Computed values

| Crystal | Symmetry | Case | Functional | High-frequency dielectric constant used as input to AMSET |
|---|---|---|---|---|
| trigonal Y2CI2 | P-3m1, No. 164 | temperature: 300, bands: hse06, carriers: electrons, doping: 19 | perturbation theory (r2SCAN) | 7.7 |